DFT results

compound  symmetry  method  heat of formation [eV per atom]
orthorhombic cesium gold phosphide Cs2AuP  Cmcm  r2SCAN  -0.58